Calculated properties

At the r2SCAN meta-GGA level, monoclinic NaLiRuF₆ (C2/c, monoclinic) shows a fully spin-polarised energy range at the top of the valence band of 0.71 eV and an opposite-spin CBM relative to the overall CBM of 1.83 eV.

According to r2SCAN meta-GGA, orthorhombic Eu(OH)At (Pnma, orthorhombic) has a fully spin-polarised energy range at the top of the valence band of 2.85 eV and an opposite-spin CBM relative to the overall CBM of 0.36 eV.